Simulation summary

Q: What does r2SCAN give for La3Co3In [Cmcm]?
A: The cell volume V (28 atoms) is 647.9 Å³ and the volume per atom is 23.14 Å³.

Task: estimate the SevenNet-0 (machine-learned potential) result for copper scandium aluminum oxide (CuScAl4O8) [R3m, no. 160].
Answer: unit cell volume (hexagonal axes) 423.1 Å³ and number of atoms in the cell 42

Q: What does MACE-MPA-0+D3(BJ) (machine-learned potential) give for HfSi3O8 [R3m]?
A: The unit cell volume (hexagonal axes, 36 atoms) is 715.8 Å³.

Task: estimate the r2SCAN result for perovskite KZnF3 [Pm-3m].
Answer: unit-cell volume (5 atoms) 66.47 Å³ and volume per atom 13.29 Å³

Task: estimate the r2SCAN+rVV10 result for Sr3(AsO4)2 [R-3m, no. 166].
Answer: conventional cell volume (hexagonal axes, Z = 3) 534.7 Å³

Task: estimate the r2SCAN+rVV10 result for Cd4Te2SeS [Pc].
Answer: unit-cell volume 486.4 Å³ and number of formula units Z 2

Q: What does vdW-DF-C09 give for gray As?
A: The unit-cell volume (hexagonal axes) is 130.6 Å³ and the number of atoms in the cell is 6.

Q: What does r2SCAN+rVV10 give for potassium lanthanum telluride (KLa3Te4) [P63/mmc, no. 194]?
A: The unit cell volume (16 atoms) is 576.2 Å³ and the volume per atom is 36.01 Å³.

Q: What does LDA give for GaB3PSb2As [Pm, no. 6]?
A: The unit cell volume is 134.0 Å³ and the number of atoms in the cell is 8.

Task: estimate the SCAN+rVV10 result for beryllium zinc telluride (BeZn3Te4) [P-43m, no. 215].
Answer: unit cell volume 210.7 Å³ and number of atoms in the cell 8

Q: What does r2SCAN+rVV10 give for LaCu4GeP2 [P4/nmm, no. 129]?
A: The volume of the conventional unit cell is 249.1 Å³, the number of formula units Z is 2 and the volume per atom is 15.57 Å³.

Task: estimate the r2SCAN result for sodium yttrium vanadium oxide (NaYV2O6) [Pmn21, no. 31].
Answer: cell volume V 209.2 Å³, number of formula units Z 2 and volume per atom 10.46 Å³

Task: estimate the HSE06 result for barium tantalum oxide (BaTa2O6) [C2/m, no. 12].
Answer: unit cell volume 282.8 Å³ and number of atoms in the cell 18

Task: estimate the r2SCAN+SOC result for PdPt2Bi2 [R-3m].
Answer: cell volume V (hexagonal axes, Z = 3) 320.4 Å³ and volume per atom 21.36 Å³

Q: What does SevenNet-0 (machine-learned potential) give for cadmium zinc oxide (CdZnO2) [C222, no. 21]?
A: The cell volume V is 116.7 Å³, the number of atoms in the cell is 8 and the volume per atom is 14.58 Å³.

Q: What does PBE give for TiWRh3Co3 intermetallic [P-4m2, no. 115]?
A: The unit cell volume (8 atoms) is 103.8 Å³ and the volume per atom is 12.97 Å³.

Q: What does r2SCAN+rVV10 give for K3SbBr6 [R-3]?
A: The unit cell volume (hexagonal axes, Z = 3) is 1112 Å³.

Task: estimate the PBEsol result for CaInO2Cl [C2/m, no. 12].
Answer: volume of the unit cell 359.7 Å³ and number of atoms in the cell 20

Q: What does r2SCAN give for VRh [Cmmm]?
A: The unit-cell volume is 217.1 Å³, the number of atoms in the cell is 16 and the volume per atom is 13.57 Å³.

Q: What does HSE06 give for Li2Zn intermetallic [Cmcm, no. 63]?
A: The unit cell volume (12 atoms) is 193.0 Å³ and the volume per atom is 16.09 Å³.

Task: estimate the PBE result for hafnium tungsten nitride (HfWN2) [P-6, no. 174].
Answer: unit cell volume (12 atoms) 139.4 Å³

Task: estimate the r2SCAN result for silver zinc gallium sulfide (AgZn2GaS4) [Aem2, no. 39].
Answer: unit-cell volume (32 atoms) 657.0 Å³ and volume per atom 20.53 Å³

Q: What does MS-B86bl give for TiSiO4 [I-4, no. 82]?
A: The volume of the conventional unit cell is 250.0 Å³ and the number of formula units Z is 2.

Task: estimate the PET-OMat-S (machine-learned potential) result for sodium magnesium antimonide (NaMgSb) [P4/nmm, no. 129].
Answer: volume of the unit cell 167.7 Å³, number of atoms in the cell 6 and volume per atom 27.96 Å³